First-principles data

1. AlReGe (I4mm): r2SCAN (remark: may be too low, without LO-TO splitting) phonon cutoff frequency 414 cm^-1
2. BiGaTe (Pm): r2SCAN+rVV10 phonon cutoff frequency 234 cm^-1, highest zone-center longitudinal optical phonon frequency 234 cm^-1, average phonon frequency 113 cm^-1, Debye temperature θD from the average phonon frequency 216 K, max. phononic bandgap width 30 cm^-1, zero-point energy 21.0 meV per atom
3. Nd2O2Se (neodymium oxyselenide) (P-3m1): r2SCAN phonon cutoff frequency 534 cm^-1, highest zone-center longitudinal optical phonon frequency 534 cm^-1, average phonon frequency 236 cm^-1, Debye temperature θD from the average phonon frequency 453 K, max. phononic bandgap width 43 cm^-1, zero-point energy 43.9 meV per atom
4. ZnMgSe2 (P-4m2): r2SCAN+rVV10 phonon cutoff frequency 351 cm^-1, highest zone-center longitudinal optical phonon frequency 351 cm^-1, average phonon frequency 174 cm^-1, Debye temperature θD from the average phonon frequency 335 K, max. phononic bandgap width 52 cm^-1, zero-point energy 32.4 meV per atom
5. Ga2Te5 (C2/m): r2SCAN+rVV10 phonon cutoff frequency 253 cm^-1, average phonon frequency 114 cm^-1, Debye temperature θD from the average phonon frequency 219 K, max. phononic bandgap width 18 cm^-1, zero-point energy 21.3 meV per atom, cv at 298 K 0.218 kJ/(kg K)
6. AlBa2GeP (P21/m): r2SCAN+rVV10 phonon cutoff frequency 464 cm^-1, highest zone-center longitudinal optical phonon frequency 463 cm^-1, average phonon frequency 153 cm^-1, Debye temperature θD from the average phonon frequency 294 K, max. phononic bandgap width 124 cm^-1, zero-point energy 28.5 meV per atom
7. CaHfO3 (calcium hafnate) (R-3): r2SCAN phonon cutoff frequency 686 cm^-1, highest zone-center longitudinal optical phonon frequency 686 cm^-1, average phonon frequency 336 cm^-1, Debye temperature θD from the average phonon frequency 645 K, max. phononic bandgap width 7 cm^-1, zero-point energy 62.6 meV per atom
8. Ti3O3N2 (Cmcm): r2SCAN phonon cutoff frequency 839 cm^-1, highest zone-center longitudinal optical phonon frequency 839 cm^-1, average phonon frequency 408 cm^-1, Debye temperature θD from the average phonon frequency 783 K, max. phononic bandgap width 0 cm^-1, zero-point energy 75.9 meV per atom
9. ZnO (zinc oxide) (P63mc): r2SCAN phonon cutoff frequency 563 cm^-1, highest zone-center longitudinal optical phonon frequency 563 cm^-1, average phonon frequency 319 cm^-1, Debye temperature θD from the average phonon frequency 611 K, max. phononic bandgap width 117 cm^-1, zero-point energy 59.2 meV per atom [experimental value: ZnO (wurtzite, P63mc): zone-centre LO phonon 591 cm⁻¹ (E1, Raman), Debye temperature 400 K (300 K)]
10. CuCaP2O7 (P21/c): r2SCAN phonon cutoff frequency 1212 cm^-1, highest zone-center longitudinal optical phonon frequency 1212 cm^-1, average phonon frequency 484 cm^-1, Debye temperature θD from the average phonon frequency 929 K, max. phononic bandgap width 156 cm^-1, zero-point energy 90.1 meV per atom
11. Ni3Se4O10Cl2 (C2/m): r2SCAN+U phonon cutoff frequency 908 cm^-1, highest zone-center longitudinal optical phonon frequency 905 cm^-1, average phonon frequency 331 cm^-1, Debye temperature θD from the average phonon frequency 635 K, max. phononic bandgap width 69 cm^-1, zero-point energy 61.5 meV per atom
12. NaBiF6 (sodium hexafluorobismuthate) (R-3): r2SCAN phonon cutoff frequency 598 cm^-1, highest zone-center longitudinal optical phonon frequency 598 cm^-1, average phonon frequency 253 cm^-1, Debye temperature θD from the average phonon frequency 485 K, max. phononic bandgap width 239 cm^-1, zero-point energy 47.0 meV per atom
13. VMgO3 (Cmcm): r2SCAN+U phonon cutoff frequency 1071 cm^-1, highest zone-center longitudinal optical phonon frequency 1071 cm^-1, average phonon frequency 415 cm^-1, Debye temperature θD from the average phonon frequency 797 K, max. phononic bandgap width 235 cm^-1, zero-point energy 77.2 meV per atom
14. InSb2Se3 (P-3m1): r2SCAN+rVV10 (remark: may be too low, without LO-TO splitting) phonon cutoff frequency 206 cm^-1
15. Tl2TeS3 (Pnma): r2SCAN+rVV10 phonon cutoff frequency 349 cm^-1, average phonon frequency 128 cm^-1, Debye temperature θD from the average phonon frequency 245 K, max. phononic bandgap width 82 cm^-1, zero-point energy 23.8 meV per atom, cv at 298 K 0.226 kJ/(kg K)
16. NiK2O2 (I4/mmm): r2SCAN+U phonon cutoff frequency 891 cm^-1, highest zone-center longitudinal optical phonon frequency 891 cm^-1, average phonon frequency 234 cm^-1, Debye temperature θD from the average phonon frequency 450 K, max. phononic bandgap width 407 cm^-1, zero-point energy 43.6 meV per atom
17. BiMgSr2Sb (Cmc21): r2SCAN+rVV10 phonon cutoff frequency 268 cm^-1, highest zone-center longitudinal optical phonon frequency 264 cm^-1, average phonon frequency 116 cm^-1, Debye temperature θD from the average phonon frequency 223 K, max. phononic bandgap width 28 cm^-1, zero-point energy 21.7 meV per atom
18. Li3SbS3 (lithium thioantimonite) (Pna21): r2SCAN phonon cutoff frequency 446 cm^-1, highest zone-center longitudinal optical phonon frequency 446 cm^-1, average phonon frequency 230 cm^-1, Debye temperature θD from the average phonon frequency 440 K, max. phononic bandgap width 11 cm^-1, zero-point energy 42.7 meV per atom
19. Ga2MgTeSe3 (P1): r2SCAN+rVV10 phonon cutoff frequency 307 cm^-1, highest zone-center longitudinal optical phonon frequency 307 cm^-1, average phonon frequency 162 cm^-1, Debye temperature θD from the average phonon frequency 310 K, max. phononic bandgap width 23 cm^-1, zero-point energy 30.1 meV per atom
20. LiO2 (lithium superoxide) (Pbca): r2SCAN (remark: may be too low, without LO-TO splitting) phonon cutoff frequency 1233 cm^-1
21. MnCa6N5 (P63/mcm): r2SCAN phonon cutoff frequency 774 cm^-1, highest zone-center longitudinal optical phonon frequency 774 cm^-1, average phonon frequency 296 cm^-1, Debye temperature θD from the average phonon frequency 568 K, max. phononic bandgap width 167 cm^-1, zero-point energy 55.1 meV per atom
22. Zr3Cu (P4/mmm): r2SCAN phonon cutoff frequency 209 cm^-1, average phonon frequency 132 cm^-1, Debye temperature θD from the average phonon frequency 253 K, max. phononic bandgap width 0 cm^-1, zero-point energy 24.6 meV per atom, cv at 298 K 0.285 kJ/(kg K)
23. CaB2C2 (I4/mcm): r2SCAN phonon cutoff frequency 1313 cm^-1, average phonon frequency 616 cm^-1, Debye temperature θD from the average phonon frequency 1182 K, max. phononic bandgap width 35 cm^-1, zero-point energy 114.6 meV per atom, cv at 298 K 0.790 kJ/(kg K)
24. Er2B2O5Cl2 (Pbam): r2SCAN phonon cutoff frequency 1490 cm^-1, average phonon frequency 446 cm^-1, Debye temperature θD from the average phonon frequency 856 K, max. phononic bandgap width 143 cm^-1, zero-point energy 83.0 meV per atom, cv at 298 K 0.379 kJ/(kg K)